PBEsol predicts that YAG (Y3Al5O12) (Ia-3d) has a unit cell volume (160 atoms) of 1724 Å³.
MACE-MPA-0 (machine-learned potential) predicts that Nb4Ni (Fmmm) has a unit cell volume of 333.7 Å³, a number of formula units Z of 4 and a volume per atom of 16.69 Å³.
r2SCAN+rVV10 predicts that CaLaAuSe3 (Cmcm) has a unit cell volume of 615.1 Å³, a number of formula units Z of 4 and a volume per atom of 25.63 Å³.
PBEsol predicts that AuCu3-type LaPd3 has a unit cell volume of 71.50 Å³ and a number of atoms in the cell of 4.
HSE06+D3 predicts that InTaOBr4 (C2) has a unit cell volume of 365.3 Å³ and a number of atoms in the cell of 14.
rev-vdW-DF2 gives CuBr2 (P-3m1) a unit cell volume (Z = 1) of 69.67 Å³.
PBEsol gives LuScCu2O2Se2 (P4mm) a unit cell volume of 119.2 Å³ and a number of atoms in the cell of 8.
r2SCAN predicts that U3Si2B4 (Cmmm) has a unit cell volume of 235.3 Å³, a number of formula units Z of 2 and a volume per atom of 13.07 Å³.